DFT results

| crystal | space group | theory | result |
|---|---|---|---|
| monoclinic F6 Li1 Mg1 Mo1 | Cm, monoclinic | r²SCAN+U | total magnetic moment 0.00 μB per formula unit |
| monoclinic Ag4 As1 S6 Sb1 | Cm, monoclinic | r2SCAN meta-GGA | total magnetic moment 0.00 μB/formula unit |